Hf(CN2)2 (space group Pbcn), partner: Cu(001)
functional: r²SCAN+rVV10
remark: relaxed again to a b axis 9% shorter than its try's
interfacial adhesion work W_adh with Cu(001) at the r²SCAN+rVV10 level: 0.74 J m⁻²
r2SCAN+rVV10 wetting ratio with Cu(001): 0.18
γ_int with Cu(001) (r²SCAN+rVV10): 1.97 J m⁻²